Computed values

Formula & Space group & Case & Functional & Remark & Result \\
\hline
Zr2Ru5InB2 & P4/mbm & - & DFT (r2SCAN) & - & energy above hull 0.0 meV/atom; cohesive energy 6.34 eV/atom; states at Fermi level 0.63 per eV per atom; unenhanced Sommerfeld coefficient 14.9 mJ/(mol K²); density 9.80 g/cm³ \\
MgLaN₃ & P-1, No. 2 & - & DFT (r2SCAN) & - & energy above hull 107 meV/atom; cohesive energy 4.83 eV/atom; states at Fermi level 0.19 per eV per atom; unenhanced Sommerfeld coefficient 2.30 mJ/(mol K²); density 4.99 g/cm³ \\
In₄YLa₁₅ & P4/mmm, No. 123 & - & DFT (r2SCAN) & - & energy above hull 16 meV/atom; cohesive energy 3.93 eV/atom; states at Fermi level 1.22 per eV per atom; unenhanced Sommerfeld coefficient 57.4 mJ/(mol K²); density 6.50 g/cm³ \\
amorphous Si91Zr9 oxynitride with 39% N & - & - & r2SCAN+rVV10 & a learned potential made the glass & vibrational entropy at 300 K 1.52 k_B per atom; zero-point energy 105 meV/atom \\
Zr5SnSb2 & I4/mcm & - & DFT (r2SCAN) & - & energy above hull 17 meV/atom; cohesive energy 5.33 eV/atom; states at Fermi level 0.78 per eV per atom; unenhanced Sommerfeld coefficient 14.72 mJ/(mol K²); density 7.62 g/cm³; formation energy with spin-orbit coupling -0.735 eV/atom \\
SnIn₅ & C2/m, No. 12 & - & DFT (r2SCAN) & - & cohesive energy 2.52 eV/atom; states at Fermi level 0.44 per eV per atom; unenhanced Sommerfeld coefficient 6.24 mJ/(mol K²); density 7.11 g/cm³; formation energy with spin-orbit coupling 0.022 eV/atom \\
Zn₂Pd₃Sc & Cmmm, No. 65 & - & DFT (r2SCAN) & - & energy above hull 15 meV/atom; cohesive energy 3.94 eV/atom; states at Fermi level 0.26 per eV per atom; unenhanced Sommerfeld coefficient 3.72 mJ/(mol K²); density 9.11 g/cm³ \\
Sr2NiZn3Ge4 & P-4m2 & - & DFT (r2SCAN) & - & energy above hull 57 meV/atom; cohesive energy 3.21 eV/atom; states at Fermi level 0.40 per eV per atom; unenhanced Sommerfeld coefficient 9.4 mJ/(mol K²); density 6.15 g/cm³ \\
LiRb₂PO₄ & Cmc2₁, No. 36 & - & DFT (r2SCAN) & - & vibrational entropy (50 K) 25.6 J/(mol K); vibrational entropy (100 K) 70.4 J/(mol K); vibrational entropy (200 K) 140.0 J/(mol K); vibrational entropy (298 K) 192.8 J/(mol K); vibrational entropy (600 K) 308.0 J/(mol K); vibrational entropy (1000 K) 402.4 J/(mol K) \\
Ti2Pd2Sn & R-3m & - & DFT (r2SCAN) & - & energy above hull 30 meV/atom; cohesive energy 4.74 eV/atom; states at Fermi level 0.47 per eV per atom; unenhanced Sommerfeld coefficient 5.55 mJ/(mol K²); density 8.53 g/cm³; formation energy with spin-orbit coupling -0.571 eV/atom \\
RuFeMnAs & F-43m, No. 216 & - & DFT (r2SCAN) & - & energy above hull 233 meV/atom; cohesive energy 4.32 eV/atom; states at Fermi level 0.44 per eV per atom; unenhanced Sommerfeld coefficient 4.16 mJ/(mol K²); density 9.26 g/cm³ \\
Pd3In & Pm-3m & +1.6% uniaxial strain along [111] & PBEsol+DMFT & - & electronic heat capacity coefficient γ 4.748 mJ/(mol K²) \\
As₂₉Ge₁₅S₄₆Te₁₀ glass & - & - & r2SCAN+rVV10 & a learned potential made the glass & vibrational entropy at 300 K 4.21 k_B per atom; zero-point energy 35.8 meV/atom \\
Ga₆FeTb₂ & Fm-3m, No. 225 & - & r2SCAN, harmonic, at constant volume & - & harmonic heat capacity at 298 K by r2SCAN 214.2 J/(mol K) \\
Ni₆N & P-31m, No. 162 & - & PBEsol+DMFT & - & electronic heat capacity coefficient γ 23.429 mJ/(mol K²) \\
CrPd₃Se₄ & P-43m, No. 215 & - & DFT (r2SCAN) & - & energy above hull 207 meV/atom; cohesive energy 3.54 eV/atom; states at Fermi level 0.79 per eV per atom; unenhanced Sommerfeld coefficient 14.96 mJ/(mol K²); density 5.86 g/cm³ \\
ZnAuAgY & F-43m, No. 216 & - & DFT (r2SCAN) & - & energy above hull 129 meV/atom; cohesive energy 3.40 eV/atom; states at Fermi level 0.63 per eV per atom; unenhanced Sommerfeld coefficient 5.96 mJ/(mol K²); density 9.81 g/cm³; formation energy with spin-orbit coupling -0.441 eV/atom \\
Zn₃AuCu₂ & Cmmm, No. 65 & - & DFT (r2SCAN) & - & energy above hull 12 meV/atom; cohesive energy 2.74 eV/atom; states at Fermi level 0.25 per eV per atom; unenhanced Sommerfeld coefficient 3.60 mJ/(mol K²); density 10.6 g/cm³; formation energy with spin-orbit coupling -0.146 eV/atom \\
RhIn2 & Fm-3m & - & PBEsol+DMFT & - & electronic heat capacity coefficient γ 3.732 mJ/(mol K²) \\
Hf6RuRh5 & Cmmm & - & DFT (r2SCAN) & - & energy above hull 66 meV/atom; cohesive energy 6.84 eV/atom; states at Fermi level 0.83 per eV per atom; unenhanced Sommerfeld coefficient 23.4 mJ/(mol K²); density 13.61 g/cm³; formation energy with spin-orbit coupling -0.873 eV/atom \\
GaIrMg₃ & Pmmn, No. 59 & - & DFT (r2SCAN) & - & energy above hull 85 meV/atom; cohesive energy 3.34 eV/atom; states at Fermi level 0.45 per eV per atom; unenhanced Sommerfeld coefficient 5.25 mJ/(mol K²); density 6.02 g/cm³; formation energy with spin-orbit coupling -0.315 eV/atom \\
InPd₆La₂ & P-3m1, No. 164 & - & PBEsol+DMFT & - & electronic heat capacity coefficient γ 6.273 mJ/(mol K²) \\
Mn₂Ca₃Si₃O₁₂ & I4₁/a, No. 88 & - & r2SCAN+U & - & vibrational entropy (50 K) 10 J/(mol K); vibrational entropy (100 K) 54 J/(mol K); vibrational entropy (200 K) 180 J/(mol K); vibrational entropy (298 K) 302 J/(mol K); vibrational entropy (600 K) 584 J/(mol K); vibrational entropy (1000 K) 820 J/(mol K) \\
Sn₄Te₃Se & Cmmm, No. 65 & - & r2SCAN+rVV10 & - & energy above hull 23 meV/atom; cohesive energy 3.32 eV/atom; states at Fermi level 0.011 per eV per atom; unenhanced Sommerfeld coefficient 0.24 mJ/(mol K²); density 6.38 g/cm³; formation energy with spin-orbit coupling -0.297 eV/atom \\